| Formula | Symmetry | System | Method | Peak n-type ZT at 300 K with the calculated lattice thermal conductivity |
|---|---|---|---|---|
| Au₃TaTe₄ | P4̄3m | temperature: 300 | derived from AMSET without the carriers' screening of phonons (r2SCAN's bands fitted to HSE06's, with spin-orbit coupling), and from the phonons' Boltzmann equation (r2SCAN) | 0.41 |